Computed values

Ni3CoHf4Ge4 in I-42m
functional: r²SCAN
unit-cell volume: 365.8 Å³
number of formula units Z: 2
volume per atom: 15.24 Å³

Ni2MgPuAs2 in P-3m1
functional: r²SCAN
unit-cell volume: 98.70 Å³
number of formula units Z: 1
volume per atom: 16.45 Å³

Al9HfTa2 in Fmmm
functional: r2SCAN-L
unit-cell volume (Z = 4): 766.4 Å³
volume per atom: 15.97 Å³

Al6O in R-3m
functional: MACE-MPA-0 (machine-learned potential)
unit-cell volume (hexagonal axes): 909.6 Å³
number of atoms in the cell: 42